Formula & Symmetry & Method & Result \\
\hline
tetragonal strontium thiogallate & I422 & DFT-PBEsol & frequency of the lowest Γ-point optical mode (negative values denote imaginary frequencies) 59.91 cm⁻¹; mean high-frequency relative permittivity 5.553; n$_{∞}$ (orientational average) 2.357; birefringence n$_{∥}$ − n$_{⊥}$ relative to the optic axis 0.276 \\
orthorhombic LiBiMgO$_{4}$ (lithium bismuth magnesium oxide) & Imma & DFT-r2SCAN & convex hull distance ΔE$_{hull}$ 12 meV/atom; cohesive energy (E$_{coh}$) 4.22 eV atom⁻¹; calculated density 5.91 g/cc; SOC-corrected formation energy -1.732 eV atom⁻¹ \\